Simulation summary

Q: What does r²SCAN+rVV10 give for NbS2F2 (P-1, #2)?
A: The electron effective mass at 19° from the a axis is 1.2 m_e, the effective mass of electrons at an angle of 11° to [11−1] is 6.4 m_e and the effective mass of electrons at an angle of 17° to [111] is 12 m_e.